DFT results

Q: What does r2SCAN give for K2CrH5 (space group P4/mmm)?
A: The electrons per atom (filled shells, K 3p) is 6.0, the band centre from the valence band top (filled shells, K 3p) is -12.55 eV, the electrons per atom (filled shells, Cr 3d) is 4.8, the band centre from the valence band top (filled shells, Cr 3d) is -0.69 eV, the electrons per atom (filled shells, H 1s) is 1.4 and the band centre from the valence band top (filled shells, H 1s) is -1.50 eV.